DFT results

With HSE06 with spin–orbit coupling, we obtain for holes in KSe3 [C2] a highest power factor over relaxation time (300 K) of 4.1 ×10¹⁰ W/(m K² s), a highest power factor over relaxation time (600 K) of 12 ×10¹⁰ W/(m K² s) and a highest power factor over relaxation time (900 K) of 20 ×10¹⁰ W/(m K² s). Calculations on InF3 [#167] (at the r²SCAN equilibrium geometry) with G0W0@r2SCAN, plus r2SCAN's shift by spin-orbit coupling yield a calculated least direct gap of 8.58 eV. Measurements on it find a band gap of 8.2 eV.